Calculated properties

Crystal, Symmetry, Method, Result
AgInGeSe4, I-4, r²SCAN+rVV10, elastic constant (C11) 52.2 GPa; elastic constant (C12) 28.6 GPa; elastic constant (C13) 30.5 GPa; elastic constant (C33) 50.8 GPa; elastic constant (C44) 24.9 GPa; elastic constant (C66) 28.2 GPa
indium molybdenum oxide (InMoO4), Cmmm, r²SCAN+U, elastic constant (C44) 66.6 GPa; elastic constant (C55) 125 GPa; elastic constant (C66) 36.0 GPa